Simulation summary

[GGA-PBEsol] intermetallic CaLa2Ir (R3m): calculated energy band gap = 0.00 eV